DFT results

Within r2SCAN meta-GGA, tetragonal CaCoGa in #129 is found to have a compression modulus of 52 GPa.

Within r2SCAN meta-GGA, monoclinic Pd7Al3 in #12 is found to have a compression modulus of 175 GPa.

orthorhombic Ca2LaIr in #63 was studied in r2SCAN+rVV10, where its compression modulus equals 31 GPa.

orthorhombic La3Al2Sn2 in #71 was studied in r2SCAN meta-GGA, where its compression modulus equals 60 GPa.

Within DFT (PBEsol), hexagonal LaPdGa in #187 is found to have a compression modulus of 79 GPa.

triclinic PtC10N2H8Cl2F2 in #2 was studied in r2SCAN+rVV10, where its compression modulus equals 14 GPa.

Within r2SCAN+rVV10, hexagonal InGaSe3 in #169 is found to have a compression modulus of 33 GPa.

tetragonal TiSnO4 in #109 was studied in r2SCAN meta-GGA, where its compression modulus equals 219 GPa.

Within r2SCAN+rVV10, orthorhombic La3GaSe2 in #71 is found to have a compression modulus of 65 GPa.

Within r2SCAN meta-GGA, LiCa3OsO6 in R-3c is found to have a compression modulus of 112 GPa.

orthorhombic TiGe2O6 in #31 was studied in r2SCAN meta-GGA, where its compression modulus equals 243 GPa.

tetragonal CuHg2GaS4 in #82 was studied in r2SCAN meta-GGA, where its compression modulus equals 70 GPa.

Within r2SCAN meta-GGA, tetragonal CaNiZnGe2 in #119 is found to have a compression modulus of 87 GPa.

L11 PdAg in R-3m was studied in r2SCAN+rVV10, where its compression modulus equals 153 GPa.

orthorhombic Sr2CuAg in #38 was studied in r2SCAN meta-GGA, where its compression modulus equals 30 GPa.

Within r2SCAN+rVV10, Cu2MgSiTe4 in I-42m is found to have a compression modulus of 55 GPa.